DFT results

| formula | symmetry | functional | remark | result |
|---|---|---|---|---|
| Zr2VCN2 | P-3m1 | r²SCAN | doubtful | cell volume 67.31 Å³; number of formula units Z 1 |
| HfTiO4 | R-3m | PBE | - | cell volume V (hexagonal axes, 18 atoms) 183.0 Å³ |